First-principles data

| crystal | space group | system | functional | remark | result | expt. |
|---|---|---|---|---|---|---|
| Zr4Fe5Al | #123 | - | r2SCAN meta-GGA | - | local magnetic moment on Al -0.10 μB | - |
| Mn5Ga | Cmmm | - | r2SCAN meta-GGA | - | zz component of the Ga electric-field-gradient tensor in its principal axis system -0.36 ×10²¹ V/m²; asymmetry parameter of the electric field gradient at Ga 0.64; absolute value of the nuclear quadrupole coupling constant of gallium 1.48 MHz; position of the highest-frequency peak in the gallium NQR spectrum 0.789 MHz | - |
| Sc4CS3 | #139 | - | DFT (PBEsol) | - | bulk modulus K 115 GPa | - |
| a-Al0.5N0.5 | - | Cl substituting for N, ⟨…⟩ over sites | HSE06 hybrid DFT | this method failed its lab check in oxides; a learned potential made the glass; the carrier often lies away from the defect | transition level (0/2+) above Ev 2.31 eV; transition level (0/2+) below Ec 1.21 eV | - |
| InTi4N3 | P63/mmc | neutral Ti vacancy, site 4e at 0 0 0.15, Ti-rich | r2SCAN meta-GGA | - | energy of formation with atoms fixed at their unrelaxed positions 3.54 eV; change in total magnetic moment 0.0 μB | - |
| MgPd14Sb | #123 | - | r2SCAN meta-GGA | - | absolute value of the nuclear quadrupole coupling constant of antimony 42.9 MHz; position of the highest-frequency peak in the antimony NQR spectrum 12.9 MHz | - |
| Zr3O(10-11) [R-3c] grown on CaGeN2(001) [I-42d] | - | - | r2SCAN+rVV10 | this method failed a lab check: work of separation | separation work 3.74 J/m^2 | - |
| CsSrNp2O7 | #12 | - | r2SCAN+U | - | number of electrons in occupied 5p states per Cs atom 5.9; normalized first moment of the occupied Cs 5p projected density of states about the VBM -7.67 eV; number of electrons in occupied 6d states per Np atom 1.6; normalized first moment of the occupied Np 6d projected density of states about the VBM -4.06 eV; number of electrons in occupied 5f states per Np atom 3.6; normalized first moment of the occupied Np 5f projected density of states about the VBM -2.03 eV | - |
| AgAuCu4 | #12 | uniaxial strain ∥ [010]: -1% | DFT-LDA | - | density of states N(E) averaged over approximately EF ± 0.4 eV 0.273 states/eV per atom | - |
| Zr3Fe8Ga | #160 | - | r2SCAN + SOC | - | spin magnetisation 1.03 T | - |
| PtAg3 | #12 | - | HISS | - | average volume per atom 16.8 Å^3/atom | - |
| ZnO/Mg0.1875Cd0.1875Zn0.625O heterostructure (substrate: ZnO(10−10)) | - | - | HSE06 + SOC | - | CBO (Mg0.1875Cd0.1875Zn0.625O relative to ZnO) -0.151 eV; computed band gap Eg of ZnO 2.47 eV; computed band gap Eg of Mg0.1875Cd0.1875Zn0.625O 2.47 eV | - |
| Sr7H12Cl2 | P-6 | electrons | HSE06 + SOC | - | largest ratio of power factor to scattering time at 300 K 13 ×10¹⁰ W/(m K² s); largest ratio of power factor to scattering time at 600 K 30 ×10¹⁰ W/(m K² s); largest ratio of power factor to scattering time at 900 K 37 ×10¹⁰ W/(m K² s) | - |
| La3MoO6 | P1 | - | r2SCAN meta-GGA | - | average volume per atom 16.8 Å^3/atom | - |
| vacancy-ordered double perovskite K2TiCl6 | Fm-3m | - | r2SCAN+rVV10 | - | C11 29.9 GPa; C12 16.3 GPa; C44 14.4 GPa | - |
| gamma-Ni31Si12 | - | - | r2SCAN+rVV10 | - | rigidity modulus μ of the isotropic aggregate 77.9 GPa; polycrystalline elastic modulus E 210 GPa; Poisson's ratio (polycrystalline average) 0.348; elastic modulus C11 350 GPa; elastic modulus C12 187 GPa; elastic modulus C13 163 GPa | Ni31Si12 (P321): Young's modulus = 177 GPa (average for polycrystalline thin film) |
| Na5Al(PO4)2F2 | P-3 | at 300 K | r2SCAN meta-GGA | - | cubic force at classical thermal amplitudes (% of harmonic) 14; % of heat-carrying phonon scattering from 4ph processes 15; tunnelling contribution as a percentage of thermal conductivity 57 | - |
| LaBN2 | P-1 | gap: HSE06, wavelength: 589, thickness: 500 | r2SCAN with independent particles and HSE06's gap, at 589 nm | - | sub-direct-gap refractive index n(589 nm) 2.51; Δn at 589 nm (for hν < direct Eg) 0.179 | - |
| Mn2V3O8 | #12 | - | r2SCAN+U | - | B/G 3.08; longitudinal sound velocity vL 6.85 km/s; shear wave velocity 3.26 km/s; Debye velocity 3.67 km/s; Debye temperature θD 492 K; κph,min 1.5 W/(m·K) | - |
| Yb4Bi2O | #139 | - | vdW-DF2 | - | conduction-band effective mass 0.13 m_0 | - |
| Na4Sr2GeP4 | #9 | - | r2SCAN+rVV10 | - | number of electrons in occupied 4s states per Ge atom 1.3; normalized first moment of the occupied Ge 4s projected density of states about the VBM -9.38 eV; number of electrons in occupied 4p states per Ge atom 2.6; number of electrons in occupied 3p states per P atom 4.5; normalized first moment of the occupied P 3p projected density of states about the VBM -1.38 eV | - |
| TiMnRh2 | #123 | - | r2SCAN + SOC | - | spin magnetisation 0.99 T | - |
| Ca2Ag3ZnGa4 | P-4m2 | - | r2SCAN meta-GGA | - | CIE L* 87; a* coordinate in CIELAB color space -5; CIELAB b* 12; CIE 1976 a,b chroma 13 | - |
| EuPb3 | #221 | - | r2SCAN+U | - | ⟨μ_spin(Eu)⟩ including induced moments 7.09 μB | - |